At the r²SCAN level, Co2Ni4B (cobalt nickel boride) (P4/nbm, no. 125) shows a unit-cell volume (Z = 10) of 686.7 Å³ and a volume per atom of 9.810 Å³. At the r²SCAN level, Hf3B (hafnium boride) (P42/n, no. 86) shows a unit-cell volume (Z = 8) of 555.5 Å³ and a volume per atom of 17.36 Å³.